Computed values

crystal	symmetry	theory	result
rhombohedral In₄GaP₄Bi	R3m, rhombohedral	PET-MAD-S 1.6 (machine-learned potential)	unit cell volume (hexagonal axes) 800.7 Å³; number of atoms in the cell 30; volume per atom 26.69 Å³
orthorhombic In₄NP₃	Amm2, orthorhombic	r2SCAN	unit cell volume 367.4 Å³; number of atoms in the cell 16; volume per atom 22.96 Å³
tetragonal EuNi₄Cd₂	I4/mcm, tetragonal	PBE+U	unit cell volume 491.1 Å³; number of formula units Z 4
hexagonal GdCo₃B₂	P6/mmm, hexagonal	HISS	unit cell volume 64.76 Å³; number of atoms in the cell 6